First-principles data

NbTeF2 (C2/m)
functional: r2SCAN+rVV10
net spin moment: 0.0 Bohr magnetons per atom

BaCaZn2Pb2 (P-3m1)
functional: DFT-PBEsol
frequency of the lowest Γ-point optical mode (negative values denote imaginary frequencies): 45.92 cm^-1

Tl4TeSe4 (C2/m)
functional: r2SCAN+rVV10
interband absorption onset energy: 0.62 eV
solar absorptance of an opaque sample: 49 %
daylight transmission at 10 nm thickness: 15 %
hyperbolic bandwidth: 0.00 eV
mean imaginary part of the interband dielectric function from 800 to 2500 nm: 5.0

2D heterostructure WSSe/BiOBr
functional: HSE06 with r2SCAN's spin-orbit shift
computed energy gap of the bottom layer: 3.08 eV
computed energy gap of the top layer: 1.90 eV

Ni3Al15Ge4 (Im-3m)
functional: DFT-r2SCAN
Ge NQCC (absolute value): 30.7 MHz
highest nuclear quadrupole resonance frequency of germanium: 5.11 MHz

MnIrP (Pnma)
functional: DFT-r2SCAN
formation energy: -0.6 eV atom⁻¹

Ba2ThMg2Bi4 (C2/m)
functional: r2SCAN+rVV10 shifted to the HSE06 gap
computed absorption onset relative to the band gap: 0.23 eV
photon energy hν at the 10 per micron onset of direct absorption: 1.43 eV
α_direct at λ = 589 nm: 33 per μm
photovoltaic efficiency limit of a 0.5 μm film from direct optical transitions: 1.8 %

Ca3Mg2Cu2P4 (P-3m1), for T = 300 K
functional: DFT-r2SCAN
a-axis lattice thermal conductivity of a single 100 nm grain: 4.8 W/m-K
lattice thermal conductivity along the b axis within a single 100 nm grain: 4.8 W/m-K
phonon thermal conductivity in the c direction inside one 100 nm grain: 2.2 W/m-K

Sr3LuInO6 (R-3c)
functional: PBEsol, at the ground state's structure
estimated depth of the Ce³⁺ 5d level below the conduction band edge: -0.07 eV

BeZn4S2Se3 (R3m)
functional: DFT-PBEsol
formation energy: -0.7 eV atom⁻¹

Si3N4 (10-10) [P31c]/SrMnO3 (110) [Pm-3m] interface
functional: r2SCAN+rVV10
work of separation: 3.35 J/m²
shortest interatomic distance across the interface: 1.63 angstrom
interfacial dipole energy: 2.11 eV

GaF3 (R-3c)
functional: r2SCAN+rVV10
crystal density: 4.72 g/cm3
E_compound − E_competing phases: -1026 meV/atom
cohesive energy: 4.32 eV atom⁻¹
measured: density = 4.47 g/cm³ (trigonal, heated in F2 at 630 C), cohesive energy = 4.35 eV per atom (heats of formation)

half-Heusler ThNiSn
functional: DFT-r2SCAN
convex hull distance ΔE_hull: 0.0 meV/atom
cohesive energy: 5.35 eV atom⁻¹
crystal density: 9.63 g/cm3
formation energy with SOC: -0.739 eV atom⁻¹

amorphous Ga0.41In0.32Zn0.27O1.365
functional: r2SCAN+rVV10
remark: a learned potential made the glass
mean Born charge of Ga: 2.88 e
mean Born charge of In: 3.20 e
mean Born charge of O: -2.03 e
mean Born charge of Zn: 2.11 e

PtSTe on Mo0.5W0.5S2
functional: r2SCAN+rVV10
areal binding energy: 16.2 meV Å⁻²
interfacial distance: 3.65 angstrom
interface dipole potential step: -0.112 eV

C16H10N4 (C2)
functional: r2SCAN+rVV10
electron effective mass m* along a direction tilted 19° from the reciprocal axis a*: 4.0 m_0
b-axis electron effective mass: 5.9 m_0
electron effective mass along a direction 19° from [001]: 15 m_0